{"compound": "Au3Ag3Sb2", "space_group": "P-6m2", "method": "PET-OMat-S (machine-learned potential)", "cell volume [Å³]": 158.8, "number of formula units Z": 1}
{"compound": "CsInHgSe2", "space_group": "Cmme", "method": "LDA+SOC", "unit cell volume [Å³]": 645.8, "number of atoms in the cell": 20}
{"compound": "orthorhombic K₃PtGe₄", "space_group": "Pmmn", "method": "r²SCAN", "volume of the unit cell (16 atoms) [Å³]": 472.2, "volume per atom [Å³]": 29.51}
{"compound": "tetragonal La₂ZnO₄", "space_group": "P4₂/ncm", "method": "HSE06", "volume of the conventional unit cell (28 atoms) [Å³]": 393.7}
{"compound": "rhombohedral Nb₃V₃GaGe", "space_group": "R3", "method": "PBE", "volume of the unit cell (hexagonal axes) [Å³]": 372.9, "number of formula units Z": 3}
{"compound": "orthorhombic Ca₂Au₃", "space_group": "Immm", "method": "r²SCAN", "unit-cell volume (Z = 2) [Å³]": 231.0}
{"compound": "hexagonal FeCN₂", "space_group": "P6₃/mmc", "method": "CHGNet 0.3.0 (machine-learned potential)", "remark": "not the ground state", "volume of the unit cell (Z = 2) [Å³]": 84.32, "volume per atom [Å³]": 10.54}
{"compound": "CdSnS2", "space_group": "P-6m2", "method": "optB88-vdW", "cell volume V (8 atoms) [Å³]": 249.4}
{"compound": "trigonal Sn₃S₅Se", "space_group": "P3m1", "method": "PBE+D3(BJ)", "volume of the conventional unit cell (Z = 1) [Å³]": 207.5}
{"compound": "tetragonal BaCaPb₂O₆", "space_group": "P4/mmm", "method": "MACE-MPA-0 (machine-learned potential)", "volume of the conventional unit cell [Å³]": 158.2, "number of formula units Z": 1}
{"compound": "chalcopyrite MgSnAs2", "space_group": "I-42d", "method": "PET-OMAD-S (machine-learned potential)", "unit-cell volume (Z = 4) [Å³]": 441.2}
{"compound": "tetragonal ordered Ba₀.₅Ca₀.₅O", "space_group": "P4/mmm", "method": "r2SCAN+rVV10", "unit cell volume (4 atoms) [Å³]": 71.34}
{"compound": "YCuP", "space_group": "P-62m", "method": "r2SCAN+SOC", "unit cell volume (9 atoms) [Å³]": 155.7}
{"compound": "Ruddlesden-Popper Ba₂ZrO₄", "space_group": "I4/mmm", "method": "r²SCAN", "unit cell volume (Z = 2) [Å³]": 237.2}
{"compound": "orthorhombic TiOCl", "space_group": "Pmmn", "method": "revPBE+D3", "cell volume (6 atoms) [Å³]": 93.60}
{"compound": "wurtzite InP", "space_group": "P6₃mc", "method": "r2SCAN+D4", "cell volume V [Å³]": 102.0, "number of atoms in the cell": 4}